Calculated properties

We ran HSE06 on a (100)-oriented surface of cubic SnSrO₃ (Pm3̄m) (SrO termination above SnO₂, from the bulk band edges) and found that its surface electron affinity (EA) is 2.31 eV. When a (0001)-oriented surface of Mg₃Ta₆O₁₁ (magnesium tantalum oxide) (P3̄m1) (Mg termination above Mg and 3 O, from the bulk band edges) is calculated with r²SCAN, the surface electron affinity (EA) is 3.17 eV. When a sheet of TlCrO2Cl2 (Pmm2) (1 layer) is calculated with r²SCAN (remark: doubtful), the surface electron affinity (EA) is 5.63 eV. When a (010)-oriented surface of LiAuP₂ (lithium gold phosphide) (C2/m) (film 4.8 angstroms in thickness) is calculated with PBEsol, the surface electron affinity (EA) is 3.60 eV. We ran HSE06 on a (010)-oriented surface of Rb₃LaCl₆ (rubidium lanthanum chloride) (C2/m) (film 12.0 angstroms in thickness) and found that its surface electron affinity (EA) is 2.06 eV. When a (130)-oriented surface of intermetallic Ba₂ZnBi₂ (Ibam) (Ba termination above Bi and BaBi, from the bulk band edges) is calculated with r2SCAN+rVV10, the surface electron affinity (EA) is 2.39 eV. We ran LDA on a neutral germanium-on-sulfur antisite defect (GeS) (site 3 of 3) in a sheet of InGeS₃ (30-site supercell) (remark: doubtful) and found that its electron affinity (EA) is 4.84 eV. We ran HSE06 on a (011)-oriented surface of SrIn₂Se₄ (strontium indium selenide) (Fddd) (4 Se termination above In, In and Sr, from the bulk band edges) and found that its surface electron affinity (EA) is 3.97 eV.